[LDA (VWN)] V2MnSi [Fm-3m]: magnetic moment = 0.26 μB per formula unit
[DFT-LDA] MoNi7 [Fm-3m]: magnetic moment = 0.00 μB per formula unit